{"formula": "Sn2Ba3 (102)", "sg": "P43212", "case": "top layer Ba, then Ba and 2 Ba", "xc": "r2SCAN meta-GGA", "surface energy [J m⁻²]": 0.5}
{"formula": "IrPtSnSiSb", "sg": "P21", "xc": "r2SCAN+rVV10", "atomic volume [A^3/atom]": 19}
{"formula": "Cu3PS4", "sg": "P-43m", "xc": "r2SCAN meta-GGA", "absorption cross section per particle volume (C_abs/V) for a small sphere immersed in water, 400 to 700 nm [μm²/μm³]": 6.2, "absorption cross section per particle volume (C_abs/V) for a small sphere immersed in water, 700 to 1350 nm [μm²/μm³]": 2.3}
{"formula": "AgCa2Ge", "sg": "P4/mmm", "xc": "r2SCAN meta-GGA", "electric field gradient (EFG) Vzz at germanium nuclei [×10²¹ V/m²]": -11.2, "Ge quadrupolar asymmetry parameter ηQ": 0.00, "magnitude of the Ge quadrupole coupling constant [MHz]": 53.2, "highest nuclear quadrupole resonance frequency of germanium [MHz]": 8.86}
{"formula": "Cu3Ag4F10 (001)", "sg": "I4/mmm", "case": "top layer AgF, then CuF2 and AgF", "xc": "r2SCAN meta-GGA", "work function [eV]": 4.9}
{"formula": "AlLu3SrSiO9", "sg": "P21/c", "xc": "HSE06 hybrid DFT", "computed Eg (direct) [eV]": 5.97}
{"formula": "C22H14O3", "sg": "P-1", "xc": "r2SCAN+rVV10", "energy above the ground-state hull [meV/atom]": 217, "E_coh per atom [eV per atom]": 5.50, "crystal density [g/cm³]": 1.42}
{"formula": "Be2SeS", "sg": "I-42d", "case": "Cl on S's site, in the growth that favours it most", "xc": "r2SCAN with HSE06 band edges", "defect formation energy at the valence band maximum (q = +1) [eV]": -1.02, "defect formation energy at the valence band maximum (q = -1) [eV]": 5.89}
{"formula": "MnPt3O6", "sg": "Cmmm", "xc": "r2SCAN+rVV10", "remark": "not the ground state", "atomic volume [A^3/atom]": 11}
{"formula": "YK3I6", "sg": "R-3", "xc": "rMS-RPBEl", "atomic volume [A^3/atom]": 54}
{"formula": "RuNiFeV", "sg": "Pmmm", "xc": "r2SCAN meta-GGA", "total magnetic moment per atom [μ_B/atom]": 0.6}
{"formula": "a-SiO (atomic ratio Si:O = 33.3:66.7)", "case": "C interstitial, mean over sites", "xc": "HSE06 hybrid DFT", "remark": "this method missed its lab check; a learned potential made the glass; HSE06 spreads holes too much in silica", "vertical trap level above the valence band edge for q = +2 → +1 [eV]": 4.91, "vertical trap depth below the conduction band edge for q = +2 → +1 [eV]": 2.59, "vertical trap level above the valence band edge for q = +1 → 0 [eV]": 4.20, "vertical trap depth below the conduction band edge for q = +1 → 0 [eV]": 3.30, "vertical trap level above the valence band edge for q = 0 → +1 [eV]": 1.25, "vertical trap depth below the conduction band edge for q = 0 → +1 [eV]": 6.24}
{"formula": "Sn2Bi2Se5", "sg": "P-3m1", "xc": "HSE06+D3", "heat of formation [eV per atom]": -0.4}
{"formula": "Ru11RhBa20O48", "sg": "Pm", "xc": "r2SCAN meta-GGA", "heat of formation [eV per atom]": -2.2}
{"formula": "GaCdNb4C2", "sg": "P-6m2", "case": "on the lattice of Nb4InGaC2", "xc": "r2SCAN meta-GGA", "reflectance at 589 nm [%]": 43.96, "n at 589 nm": 3.216, "imaginary part of the refractive index at 589 nm": 2.276, "n at 193 nm": 2.095, "imaginary part of the refractive index at 193 nm": 2.495}
{"formula": "RbAuI4O12", "sg": "C2", "case": "at 300 K", "xc": "r2SCAN meta-GGA", "κL along a in a single 100 nm grain [W/m·K]": 0.99, "intragranular κ_lat along the b axis (grain size 100 nm) [W/m·K]": 0.48, "intragrain lattice thermal conductivity along c for a grain size of 100 nm [W/m·K]": 1.0}
{"formula": "PuNiBiO6", "sg": "P-31c", "xc": "r2SCAN+U", "spacing between the uppermost valence band and the next one of like spin [eV]": 0.45}
{"formula": "CrCs4S4", "sg": "P42/nmc", "xc": "r2SCAN+rVV10", "computed electronic band gap [eV]": 1.3}
{"formula": "an amorphous solid of 70.1% TeO2, 24.9% WO3, 5.0% ZrO2 by moles", "xc": "r2SCAN+rVV10", "remark": "a learned potential made the glass", "ion-clamped dielectric constant": 4.57, "static permittivity εs": 26.9}
{"formula": "KNa(O2)3", "sg": "P-1", "xc": "r2SCAN meta-GGA", "hydrostatic pressure coefficient of the energy gap [meV/GPa]": -36.2, "computed volume deformation potential of the band gap aV [eV]": 0.77, "computed volume deformation potential of the minimum direct band gap [eV]": 0.47, "d ln μ/d ln V of the magnetic moment μ": 0.13, "B [GPa]": 21.2}
{"formula": "Ge5C", "sg": "P21", "case": "+3% uniaxial strain along [010]", "xc": "HISS", "remark": "doubtful: it relaxed to a cell whose proportions differ from the given one's by over 8%", "ΔE vs. the undeformed cell [meV/atom]": 4.594, "uniaxial stress (tension positive) [GPa]": 3.025}
{"formula": "Co2SrSi", "sg": "R-3m", "xc": "r2SCAN meta-GGA", "atomic volume [A^3/atom]": 19}
{"formula": "Cr3GaMg2S8", "sg": "R-3m", "xc": "r2SCAN meta-GGA", "ω_max [1/cm]": 419, "maximum ωLO(Γ) [1/cm]": 406, "arithmetic mean of the phonon frequencies [1/cm]": 249, "Debye temperature from the mean phonon frequency [K]": 478, "largest gap in the phonon spectrum [1/cm]": 14, "ZPVE [meV/atom]": 46.3}
{"formula": "Al2O3 (100) [C2/m]/K3P (10-11) [P63/mmc]", "xc": "r2SCAN+rVV10 with HSE06 band edges", "valence band discontinuity ΔEv (positive if higher in Al2O3) [eV]": -3.64, "conduction band discontinuity ΔEc (positive if higher in Al2O3) [eV]": 2.13}